* SnSiO4 [I-4m2]: rigid-ion Morse (force field) cell volume V 133.0 Å³, number of formula units Z 2
* Hf7Co2Sn2 [Imm2]: r²SCAN cell volume V (Z = 2) 447.7 Å³
* FeW5 [P4/mmm]: LDA cell volume V 87.72 Å³, number of formula units Z 1
* OsTcTaGe [F-43m]: r2SCAN+rVV10 cell volume V 236.2 Å³, number of atoms in the cell 16
* Ti20Pt3Ba24GeO72 [P3m1]: r²SCAN cell volume V (120 atoms) 1596 Å³, volume per atom 13.30 Å³
* Pb2SeTe [C2/m]: PET-OMAD-S (machine-learned potential) cell volume V (16 atoms) 493.7 Å³
* AlGa2Sb3 [Cm]: PET-OMat-S+D3(BJ) (machine-learned potential) cell volume V (Z = 4) 694.1 Å³
* Sn2ZrCo2 [I4/mmm]: MACE-MPA-0 (machine-learned potential) cell volume V 182.4 Å³, number of atoms in the cell 10
* PbIr2Ge [Pmc2_1]: r²SCAN cell volume V (Z = 2) 149.7 Å³
* Bi4CaSrBa2Li4 [C2/m]: PBEsol cell volume V 702.0 Å³, number of atoms in the cell 24
* Ti2CrPt [Fm-3m]: PBEsol cell volume V 226.4 Å³, number of formula units Z 4
* Nb15RuN16 [Fmm2]: r²SCAN cell volume V 1364 Å³, number of formula units Z 4, volume per atom 10.66 Å³